Calculated properties

Q: What does r2SCAN give for intermetallic Au₁₂Zn₆In in R3̄?
A: The main component V_zz of the EFG tensor at Zn is -1.72 ×10²¹ V/m², the Zn-site field-gradient asymmetry parameter is 0.92, the Zn NQCC (absolute value) is 5.08 MHz, the highest NQR transition frequency for Zn is 1.36 MHz, the main component V_zz of the EFG tensor at In is -1.58 ×10²¹ V/m² and the In-site field-gradient asymmetry parameter is 0.00.